With DFT (r2SCAN), we obtain for La6O12Sb (R-3, #148) a total spin mag. moment incl. SO coupling of 0.98 μB per formula unit.